First-principles data

According to r²SCAN+rVV10, In2Te5(I) (space group Cc) has a unit cell volume (Z = 4) of 982.0 Å³.

According to r²SCAN, AlTiN2 (space group R-3m) has a volume of the conventional unit cell (hexagonal axes, Z = 3) of 107.0 Å³.

At the r²SCAN level, InY₂Al₄N₇ (space group R3m) shows a unit cell volume (hexagonal axes, Z = 3) of 553.9 Å³.

According to r²SCAN+rVV10, Mn₃Ge (space group Fm-3m) has a volume of the unit cell of 218.8 Å³, a number of formula units Z of 4 and a volume per atom of 13.67 Å³.